Calculated properties

GaTiF6 [P-1, no. 2]; r2SCAN+U; electron effective mass at 3° from the a axis 5.9 m0; effective electron mass at 8° to the [01−1] direction 9.6 m0; effective electron mass at 4° to the [1−1−1] direction 29 m0
FrAg2AuS2 [C2/m, no. 12]; r2SCAN+rVV10; effective electron mass at 6° to the [101] direction 0.34 m0; electron effective mass along b 0.52 m0; effective electron mass at 29° to the [10−1] direction 0.62 m0
Cs3K2AgBi2 [R-3m]; r2SCAN+rVV10; electron effective mass in the ab plane 0.20 m0; c-axis electron effective mass 0.15 m0
C8H4Br6 [P21/c]; r2SCAN+rVV10; effective mass of electrons at an angle of 12° to the normal of the (100) plane 1.4 m0; electron effective mass along b 2.7 m0; electron effective mass in a direction tilted 12 degrees from the c axis 3.2 m0
Cd2Os(CN)6 [P-31m, no. 162]; r2SCAN; electron effective mass in the ab plane 0.69 m0; c-axis electron effective mass 0.82 m0
Hf3TiSe8 [R-3m]; r2SCAN+rVV10; electron effective mass in the ab plane 0.46 m0; c-axis electron effective mass 1.4 m0
CsSrCl3 [P4/mbm, no. 127]; r2SCAN+rVV10; electron effective mass in the ab plane 0.41 m0; c-axis electron effective mass 0.45 m0
Pu3SeBr7 [P3m1, no. 156]; r2SCAN+rVV10; electron effective mass in the ab plane 33 m0; c-axis electron effective mass 33 m0
RbK3In2Cl6 [C2/m, no. 12]; r2SCAN+rVV10; electron effective mass along b 0.56 m0; effective electron mass at 21° to the [101] direction 0.98 m0; effective electron mass at 21° to the [10−1] direction 1.8 m0
SrB2S4 [R-3, no. 148]; r2SCAN; electron effective mass in the ab plane 1.7 m0; c-axis electron effective mass 1.7 m0
Gd2NpN4 [Pbam]; r2SCAN; c-axis electron effective mass 0.87 m0; effective mass of electrons along the crystallographic a axis 0.95 m0; electron effective mass along b 8.9 m0
HfGeVO6 [P42nm, no. 102]; r2SCAN+U; electron effective mass in the ab plane 8.9 m0
KErTe4 [P4/nbm, no. 125]; r2SCAN+rVV10; electron effective mass in the ab plane 0.42 m0; c-axis electron effective mass 7.0 m0
RbPuSe4 [P4/nbm, no. 125]; r2SCAN+rVV10; electron effective mass in the ab plane 4.0 m0
Hg4NiF10 [C2/m, no. 12]; r2SCAN+U; electron effective mass at 4° from the a axis 0.37 m0; electron effective mass along b 0.42 m0; electron effective mass at 4° from c* 0.60 m0
Eu2ThH8 [Immm, no. 71]; r2SCAN; effective mass of electrons along the crystallographic a axis 1.2 m0; electron effective mass along b 2.4 m0; c-axis electron effective mass 14 m0
Li2CeTmSe4 [P2/m, no. 10]; r2SCAN; effective electron mass along c* 0.55 m0; electron effective mass along b 0.63 m0; effective mass of electrons along the crystallographic a axis 0.74 m0
CsUVCl6 [P312, no. 149]; r2SCAN+U+rVV10; electron effective mass in the ab plane 8.5 m0
ScTaO4 [P21/c, no. 14]; r2SCAN; c-axis electron effective mass 0.37 m0; electron effective mass along b 0.84 m0; electron effective mass perpendicular to the bc plane 6.1 m0
NaBaP3O9·3H2O [P-1, no. 2]; r2SCAN; effective electron mass at 12° to the [101] direction 0.53 m0; effective electron mass at 13° to the [1−10] direction 0.54 m0; effective electron mass at 6° to the [11−1] direction 0.55 m0
C7H6CuN4 [Cmcm]; r2SCAN+rVV10; c-axis electron effective mass 19 m0
C22H16N2O [P1]; r2SCAN+rVV10; electron effective mass at 13° from the a axis 1.8 m0; effective electron mass at 12° to the [110] direction 5.2 m0; electron effective mass at 6° from c* 27 m0
Fe2TiO4 [C2/c]; r2SCAN+U; effective mass of electrons at an angle of 4° to the normal of the (100) plane 1.6 m0; electron effective mass along b 2.5 m0; electron effective mass in a direction tilted 4 degrees from the c axis 4.4 m0
Rb2AgPuCl6 [I4/m, no. 87]; r2SCAN+rVV10; electron effective mass in the ab plane 10 m0; c-axis electron effective mass 9.7 m0
NaLiZnH4 [Cmcm, no. 63]; r2SCAN; c-axis electron effective mass 0.47 m0; electron effective mass along b 0.75 m0; effective mass of electrons along the crystallographic a axis 0.78 m0
Ca4CeN4 [C2/m, no. 12]; r2SCAN; effective mass of electrons at an angle of 16° to the normal of the (100) plane 0.41 m0; electron effective mass along b 0.60 m0; electron effective mass in a direction tilted 16 degrees from the c axis 0.70 m0
Ca6AlCr3Si6O24 [C2/c, no. 15]; r2SCAN+U; electron effective mass in a direction tilted 9 degrees from the c axis 24 m0; effective mass of electrons at an angle of 9° to the normal of the (100) plane 35 m0
SrMoON2 [P1, no. 1]; r2SCAN; electron effective mass at 22° from the a axis 0.59 m0; effective electron mass at 21° to the [1−1−1] direction 1.2 m0; effective electron mass at 25° to the b* axis 22 m0
K2SrNpBr8 [P2/m, no. 10]; r2SCAN+rVV10; electron effective mass along b 7.9 m0; effective electron mass at 13° to the [101] direction 44 m0
C14H18F4I2N2S2 [P-1, no. 2]; r2SCAN+rVV10; [1−10]-direction electron mass 1.1 m0; effective electron mass at 9° to the [110] direction 3.7 m0
C20H18O8 [P-1]; r2SCAN+rVV10; effective electron mass at 4° to the [01−1] direction 0.61 m0; effective electron mass at 27° to the [10−1] direction 2.4 m0; effective electron mass at 10° to the [110] direction 19 m0
BaSi(PO4)2 [C2/m, no. 12]; r2SCAN; effective mass of electrons at an angle of 39° to the normal of the (100) plane 0.52 m0; electron effective mass along b 0.52 m0; electron effective mass in a direction tilted 39 degrees from the c axis 0.60 m0